Calculated properties

## La2CdO2 (Fmmm)
r²SCAN results
volume of the conventional unit cell: 457.3 Å³
number of atoms in the cell: 20

## rock-salt HfC (Fm-3m)
PBEsol results
unit cell volume (Z = 4): 97.77 Å³
volume per atom: 12.22 Å³

## Sc<sub>3</sub>YN (scandium yttrium nitride) (Pm-3m, no. 221)
PBE results
cell volume V (5 atoms): 100.3 Å³

## BiVO4 (C2/m)
PBEsol results
conventional cell volume (48 atoms): 767.2 Å³

## Cd3HfRh8 (P3m1)
BLYP results
unit cell volume (12 atoms): 207.7 Å³

## V-Ru compound V<sub>10</sub>Ru (C2/m, no. 12)
PET-OMat-S (machine-learned potential) results
volume of the unit cell: 295.0 Å³
number of formula units Z: 2

## C<sub>5</sub>H<sub>8</sub>BrIN<sub>2</sub>OSe (P-1, no. 2)
rVV10 results
cell volume (38 atoms): 502.5 Å³

## Si<sub>8</sub>Ge<sub>6</sub>SnC (Cm, no. 8)
GFN1-xTB (tight binding) results
volume of the unit cell (Z = 2): 710.9 Å³